{"compound": "RbSrTaSe4", "space_group": "P21/m", "method": "r²SCAN+rVV10", "absolute value of the nuclear quadrupole coupling constant of strontium [MHz]": 27.9, "highest pure quadrupole resonance frequency of strontium [MHz]": 4.58, "Vzz(Ta) [×10²¹ V/m²]": -8.36, "asymmetry parameter of the electric field gradient at Ta": 0.80, "absolute value of the nuclear quadrupole coupling constant of tantalum [MHz]": 641, "highest pure quadrupole resonance frequency of tantalum [MHz]": 128}
{"compound": "ScTiRu2", "space_group": "P4/mmm", "method": "r2SCAN", "absolute value of the nuclear quadrupole coupling constant of titanium [MHz]": 4.01, "highest pure quadrupole resonance frequency of titanium [MHz]": 0.860, "Vzz(Ru) [×10²¹ V/m²]": -1.26, "asymmetry parameter of the electric field gradient at Ru": 0.40, "absolute value of the nuclear quadrupole coupling constant of ruthenium [MHz]": 14.1, "highest pure quadrupole resonance frequency of ruthenium [MHz]": 4.09}
{"compound": "RbMgBrCl2", "space_group": "P4/mmm", "method": "r²SCAN+rVV10", "absolute value of the nuclear quadrupole coupling constant of magnesium [MHz]": 2.45, "highest pure quadrupole resonance frequency of magnesium [MHz]": 0.734, "Vzz(Br) [×10²¹ V/m²]": 16.4, "asymmetry parameter of the electric field gradient at Br": 0.00, "absolute value of the nuclear quadrupole coupling constant of bromine [MHz]": 123, "highest pure quadrupole resonance frequency of bromine [MHz]": 61.3}
{"compound": "KYbMo2O8", "space_group": "Pbcn", "method": "r2SCAN", "absolute value of the nuclear quadrupole coupling constant of molybdenum [MHz]": 4.69, "highest pure quadrupole resonance frequency of molybdenum [MHz]": 1.36}
{"compound": "TaNb4Sb4", "space_group": "I4/m", "method": "r2SCAN", "absolute value of the nuclear quadrupole coupling constant of niobium [MHz]": 33.9, "highest pure quadrupole resonance frequency of niobium [MHz]": 5.65, "Vzz(Sb) [×10²¹ V/m²]": -15.7, "asymmetry parameter of the electric field gradient at Sb": 0.26, "absolute value of the nuclear quadrupole coupling constant of antimony [MHz]": 206, "highest pure quadrupole resonance frequency of antimony [MHz]": 60.9}
{"compound": "ordered Rb0.5K0.5CoSe2", "space_group": "C2", "method": "r²SCAN+rVV10", "absolute value of the nuclear quadrupole coupling constant of potassium [MHz]": 0.912, "highest pure quadrupole resonance frequency of potassium [MHz]": 0.474}
{"compound": "Ca2YSbO6", "space_group": "R-3", "method": "r2SCAN", "absolute value of the nuclear quadrupole coupling constant of oxygen [MHz]": 4.29, "highest pure quadrupole resonance frequency of oxygen [MHz]": 1.27}
{"compound": "Ta10Al6B", "space_group": "P-31m", "method": "r2SCAN", "absolute value of the nuclear quadrupole coupling constant of boron [MHz]": 0.233, "highest pure quadrupole resonance frequency of boron [MHz]": 0.116}
{"compound": "MgPd2CuH", "space_group": "P4/mmm", "method": "r2SCAN", "absolute value of the nuclear quadrupole coupling constant of palladium [MHz]": 65.7, "highest pure quadrupole resonance frequency of palladium [MHz]": 19.7, "Vzz(Cu) [×10²¹ V/m²]": 0.47, "asymmetry parameter of the electric field gradient at Cu": 0.00, "absolute value of the nuclear quadrupole coupling constant of copper [MHz]": 2.49, "highest pure quadrupole resonance frequency of copper [MHz]": 1.25}
{"compound": "Ag2SeO4", "space_group": "Fddd", "method": "r2SCAN", "absolute value of the nuclear quadrupole coupling constant of oxygen [MHz]": 10.5, "highest pure quadrupole resonance frequency of oxygen [MHz]": 3.13}
{"compound": "TiAu3Al2", "space_group": "P63/mmc", "method": "r2SCAN", "absolute value of the nuclear quadrupole coupling constant of aluminum [MHz]": 8.27, "highest pure quadrupole resonance frequency of aluminum [MHz]": 2.48}
{"compound": "KTlSeO3", "space_group": "P-3m1", "method": "r2SCAN", "absolute value of the nuclear quadrupole coupling constant of oxygen [MHz]": 8.05, "highest pure quadrupole resonance frequency of oxygen [MHz]": 2.41}
{"compound": "CsCu3TiS4", "space_group": "P21/m", "method": "r2SCAN", "absolute value of the nuclear quadrupole coupling constant of titanium [MHz]": 10.4, "highest pure quadrupole resonance frequency of titanium [MHz]": 2.23}
{"compound": "CsCu2PtCl8", "space_group": "R-3", "method": "r²SCAN+U+rVV10", "absolute value of the nuclear quadrupole coupling constant of copper [MHz]": 47.2, "highest pure quadrupole resonance frequency of copper [MHz]": 23.6}
{"compound": "V2CoIr5", "space_group": "Pbam", "method": "r2SCAN", "absolute value of the nuclear quadrupole coupling constant of cobalt [MHz]": 15.4, "highest pure quadrupole resonance frequency of cobalt [MHz]": 3.29}
{"compound": "Sc4Rh7Sb6", "space_group": "Im-3m", "method": "r2SCAN", "absolute value of the nuclear quadrupole coupling constant of antimony [MHz]": 78.2, "highest pure quadrupole resonance frequency of antimony [MHz]": 23.5}